{"compound": "Ra2PoO4", "space_group": "I4/mmm", "method": "DFT (r2SCAN)", "average electron effective mass [mₑ]": 0.16}
{"compound": "Na4GeO4", "space_group": "P-1", "system": "point defect F_O, 2i site, fractional coordinates 0.2, 0.97, 0.62, growth regime where this defect forms most readily", "method": "r2SCAN with HSE06 band edges", "defect formation energy of the +1 charge state for E_F at the valence band edge [eV]": -1.83, "defect formation energy of the -1 charge state for E_F at the valence band edge [eV]": 5.42}
{"compound": "Cu2O", "space_group": "I4_1/amd", "system": "T = 300 K", "method": "DFT (r2SCAN)", "median phonon MFP for thermal transport [nm]": 1.9, "median heat-carrier speed [km/s]": 2.6, "median τ_ph (heat carriers) [ps]": 0.86}
{"compound": "La2Ni2GeSi", "space_group": "P4mm", "system": "Ga substituting for Si, 1 in 4", "method": "optB88-vdW", "DOS within ~0.4 eV of E_F [states/eV per atom]": 0.799}